Simulation summary

compound	symmetry	system	functional	lattice vibrational entropy at T = 600 K (SCPH, ML force field corrected to r2SCAN) [J/(mol K)]	dynamical stabilization temperature (SCPH, r2SCAN-corrected potential) [K]
AgBiSn3Te5	R3m	temperature: 600	self-consistent phonons (a learned potential corrected by r2SCAN+rVV10, on DFT's structure as the potential relaxed it when warm)	681	0.0